Simulation summary

compound & symmetry & functional & remark & result \\
\hline
rhombohedral WB$_6$C$_6$N$_6$ & R-3 & r²SCAN & - & cell volume V (hexagonal axes) 528.4 Å³; number of atoms in the cell 57 \\
rhombohedral MgZn$_3$S$_3$Se & R3m & PET-OMat-S+D3(BJ) (machine-learned potential) & - & cell volume V (hexagonal axes, 24 atoms) 502.2 Å³; volume per atom 20.92 Å³ \\
MnSnO3 & R3c & PET-OMat-S (machine-learned potential) & not the ground state & cell volume V (hexagonal axes) 369.3 Å³; number of formula units Z 6 \\
trigonal MgHgZnTe$_3$ & P3m1 & LDA & - & cell volume V (Z = 1) 185.3 Å³; volume per atom 30.89 Å³ \\